- MgLi₂SbS₄ (space group Imma, no. 74): r2SCAN meta-GGA unscreened plasma energy of free electrons 2.43 eV, least unscreened plasma energy over polarisations 2.31 eV, lowest plasmon 0.91 eV, width of clear window above plasmon 0.57 eV, sunlight absorbed by an opaque piece 75 %, daylight through a 10 nm film 73 %
- Au₂CuRbS₂ (space group C2/m, no. 12): r2SCAN+rVV10 elastic constant (C11) 49.0 GPa, elastic constant (C12) 16.2 GPa, elastic constant (C13) 17.3 GPa, elastic constant (C22) 36.8 GPa, elastic constant (C23) 15.1 GPa, elastic constant (C33) 19.6 GPa
- Ag₃CoY₄ (space group P4/mmm, no. 123): r2SCAN meta-GGA site moments (Co) 1.60 μB
- Pb₂NbO₈Se₂Cl (1 0 2̄) surface (space group P2₁, no. 4), O (out of OSe) termination above Se (out of OSe) and O, from the bulk band edges: r2SCAN meta-GGA surface electron affinity 4.21 eV
- La₂PbS₄ (space group I4̄2d, no. 122): strained cells' levels (r2SCAN, without spin-orbit coupling) holes' deformation potential 1.3 eV
- V₂Mn₃Ca₂Ba₇O₂₀ (space group R3̄m, no. 166): r2SCAN+U (remark: has imaginary modes; without LO-TO splitting) top optical phonon 920 cm-1
- BaMg3Rh2 (space group Cmcm): r2SCAN meta-GGA energy of formation -0.31 eV/atom
- CoIrYO₆ (space group P312, no. 149): DFT (PBEsol) (remark: not the ground state) energy of formation -1.64 eV/atom